Computed values

* MgNi15Ge4 in P4/mmm: r²SCAN volume of the conventional unit cell 223.2 Å³, number of atoms in the cell 20, volume per atom 11.16 Å³
* InAlGaP3 in Cm: GGA-PBEsol volume of the unit cell 529.8 Å³, number of formula units Z 4
* LiNiOF in P4/nmm: r2SCAN+U cell volume V (16 atoms) 139.7 Å³
* Ca2Au7Sn in P-4m2: r²SCAN volume of the unit cell 218.0 Å³, number of atoms in the cell 10, volume per atom 21.80 Å³
* Li2BaSiSTe3 in Cm: GGA-PBEsol conventional cell volume (Z = 2) 451.4 Å³
* Ru2PtAg in R3m: r²SCAN volume of the unit cell (hexagonal axes) 178.5 Å³, number of atoms in the cell 12
* C12H32N2Se9 in C2: r2SCAN+D3(BJ) volume of the unit cell (Z = 2) 1393 Å³
* Al2Ga2SnO8 in C2/m: GGA-PBEsol cell volume (26 atoms) 292.2 Å³
* InGaAl2Sb4 in P-4m2: LAK unit cell volume 258.3 Å³, number of formula units Z 1
* Hf2GeTiO8 in P-4m2: GGA-PBE unit cell volume (12 atoms) 130.0 Å³, volume per atom 10.83 Å³
* Ge6S2Se3Te in P2/m: r2SCAN+rVV10 conventional cell volume (12 atoms) 260.4 Å³, volume per atom 21.70 Å³
* Sb2Se3 in Pnma: r2SCAN+D4 cell volume (20 atoms) 561.7 Å³
* RbV7O16 in P1: r²SCAN conventional cell volume 340.3 Å³, number of atoms in the cell 24
* Sc4FeBi in C2/c: GGA-PBEsol volume of the conventional unit cell (Z = 4) 527.4 Å³
* Tl5O2I in P21/m: r2SCAN+rVV10 cell volume V (Z = 2) 424.6 Å³
* Y2FeCo3 in R-3m: N12 cell volume V (hexagonal axes, Z = 3) 268.0 Å³
* M'-YTaO4: DFT-LDA cell volume (Z = 2) 141.0 Å³
* Ir3Pt in Pm-3m: r²SCAN volume of the unit cell 57.84 Å³, number of formula units Z 1, volume per atom 14.46 Å³
* InAl2As3 in Cm: GGA-PBEsol volume of the unit cell (24 atoms) 588.5 Å³, volume per atom 24.52 Å³
* Na4ZnPCl3 in P-3m1: r2SCAN+rVV10 unit cell volume 378.9 Å³, number of atoms in the cell 18
* CuHg2AlSe4 in I-42m: PET-OMat-S (machine-learned potential) conventional cell volume (Z = 2) 419.0 Å³
* YPaIr in Pnma: r²SCAN unit cell volume 286.8 Å³, number of atoms in the cell 12
* LuScGe2 in Pm: HSE cell volume 80.67 Å³, number of atoms in the cell 4, volume per atom 20.17 Å³
* Ag2GeSiSe4 in Fmm2: HSE unit cell volume 804.8 Å³, number of formula units Z 4
* InAl2GaO6 in R3: GGA-PBEsol unit cell volume (hexagonal axes, 30 atoms) 294.2 Å³, volume per atom 9.808 Å³
* ZnPd2Ag in Fm-3m: HSE unit cell volume (16 atoms) 244.2 Å³
* Y5ScAl2O2 in Amm2: GGA-PBEsol unit cell volume (20 atoms) 404.4 Å³
* Ga4NP3 in Pmm2: GFN1-xTB (tight binding) cell volume V 160.0 Å³, number of formula units Z 1
* YAlCO in P63mc: r²SCAN unit cell volume (8 atoms) 107.0 Å³, volume per atom 13.38 Å³
* La3YC in Pm-3m: GGA-PBEsol volume of the unit cell (Z = 1) 144.3 Å³
* Na2Li2HfO4 in C2/m: GGA-PBEsol unit cell volume (18 atoms) 213.7 Å³
* ZrTiO4 in I-4m2: GGA-PBEsol unit cell volume (12 atoms) 153.3 Å³